When Ba2FeTeO6 [#139] is calculated with r2SCAN+U, the energy above hull (E_hull) is 16 meV/atom, the ρ is 6.68 g/cm³ and the SOC-corrected formation energy is -2.275 eV per atom.
When lithium zinc aluminum fluoride (LiZnAlF6) [#163] is calculated with r²SCAN, the energy above hull (E_hull) is 45 meV/atom, the E_coh per atom is 4.58 eV per atom and the ρ is 3.73 g/cm³.
When Ba2Ca2OSe2F2 [I4/mmm] is calculated with r²SCAN, the energy above hull (E_hull) is 80 meV/atom, the E_coh per atom is 5.10 eV per atom and the ρ is 4.69 g/cm³.
We ran r2SCAN+rVV10 on C18H22NiO14 [#2] and found that its energy above hull (E_hull) is 154 meV/atom, its E_coh per atom is 4.89 eV per atom and its ρ is 1.82 g/cm³.
We ran r²SCAN on calcium selenate [#64] and found that its energy above hull (E_hull) is 0.0 meV/atom, its E_coh per atom is 4.48 eV per atom and its ρ is 3.67 g/cm³. As measured, CaSeO4 (tetragonal, I41/a) has a density of 3.93 g/cm³.
We ran r²SCAN on Ba3Sb2O6 [#12] and found that its energy above hull (E_hull) is 94 meV/atom, its E_coh per atom is 4.87 eV per atom, its ρ is 6.05 g/cm³ and its SOC-corrected formation energy is -2.300 eV per atom.
We ran r2SCAN+U+rVV10 on francium iron chloride (FrFe2Cl6) [#5] and found that its energy above hull (E_hull) is 104 meV/atom, its ρ is 3.07 g/cm³ and its SOC-corrected formation energy is -1.321 eV per atom.
When potassium sodium uranium bromide (KNaUBr6) [#163] is calculated with r2SCAN+U, the energy above hull (E_hull) is 7 meV/atom and the ρ is 3.84 g/cm³.
When strontium calcium neptunium oxide (Sr2CaNpO6) [#14] is calculated with r2SCAN+U, the energy above hull (E_hull) is 0.0 meV/atom and the ρ is 6.04 g/cm³.
When samarium cobalt boride (Sm3Co11B4) [#191] is calculated with r²SCAN, the energy above hull (E_hull) is 54 meV/atom, the ρ is 8.76 g/cm³ and the total magnetization excluding 4f moments is 10.17 μB per formula unit.
When cadmium cobalt plutonium oxide (CdCoPu2O8) [#65] is calculated with r2SCAN+U, the energy above hull (E_hull) is 46 meV/atom, the ρ is 8.38 g/cm³ and the SOC-corrected formation energy is -2.361 eV per atom.
We ran r2SCAN+rVV10 on Ge2SiAs3 [#12] and found that its energy above hull (E_hull) is 2 meV/atom, its E_coh per atom is 3.76 eV per atom and its ρ is 4.71 g/cm³.
When lithium copper manganese chloride (LiCuMnCl6) [#102] is calculated with r2SCAN+U, the energy above hull (E_hull) is 32 meV/atom and the ρ is 2.85 g/cm³.
When calcium gallium fluoride (Ca2GaF7) [#62] is calculated with r²SCAN, the energy above hull (E_hull) is 1 meV/atom, the E_coh per atom is 5.03 eV per atom and the ρ is 3.53 g/cm³.
When RbK3Mg2Sn2 [Pm] is calculated with r²SCAN, the energy above hull (E_hull) is 3 meV/atom, the E_coh per atom is 1.90 eV per atom, the ρ is 2.52 g/cm³ and the SOC-corrected formation energy is -0.242 eV per atom.
When strontium cobalt fluoride (Sr2CoF6) [#14] is calculated with r2SCAN+U, the energy above hull (E_hull) is 54 meV/atom and the ρ is 4.37 g/cm³.
When PaCl4 [I41/a] is calculated with r2SCAN+rVV10, the energy above hull (E_hull) is 0.0 meV/atom, the E_coh per atom is 4.72 eV per atom, the ρ is 4.84 g/cm³ and the SOC-corrected formation energy is -2.294 eV per atom. In the lab, PaCl4 (I41/amd) shows a formation enthalpy of -2.1622 eV/atom (298 K). In the lab, PaCl4 (tetragonal, I41/amd) shows a density of 4.72 g/cm³.
We ran r2SCAN+rVV10 on MgS2O6F2 [P-3] and found that its energy above hull (E_hull) is 0.0 meV/atom, its E_coh per atom is 4.45 eV per atom and its ρ is 2.58 g/cm³.
We ran r2SCAN+U on Na2CuVF7 [Pnma] and found that its energy above hull (E_hull) is 11 meV/atom and its ρ is 3.54 g/cm³.
We ran r²SCAN on antiperovskite Na3OI and found that its energy above hull (E_hull) is 0.0 meV/atom, its E_coh per atom is 2.89 eV per atom, its ρ is 3.46 g/cm³ and its SOC-corrected formation energy is -1.422 eV per atom.
We ran r2SCAN+rVV10 on rubidium uranium telluride (Rb3UTe4) [#13] and found that its energy above hull (E_hull) is 31 meV/atom, its E_coh per atom is 3.45 eV per atom, its ρ is 4.95 g/cm³ and its SOC-corrected formation energy is -1.150 eV per atom.
We ran r2SCAN+U on Li2RaMnV2O8 [P-3] and found that its energy above hull (E_hull) is 1 meV/atom, its ρ is 4.89 g/cm³ and its SOC-corrected formation energy is -2.607 eV per atom.
When rubidium magnesium mercury fluoride (Rb3MgHg2F9) [#164] is calculated with r²SCAN, the energy above hull (E_hull) is 4 meV/atom, the E_coh per atom is 3.48 eV per atom, the ρ is 5.69 g/cm³ and the SOC-corrected formation energy is -2.622 eV per atom.
When C6H4Ag2N2O5 [#14] is calculated with r2SCAN+rVV10, the energy above hull (E_hull) is 235 meV/atom, the E_coh per atom is 4.98 eV per atom and the ρ is 3.46 g/cm³.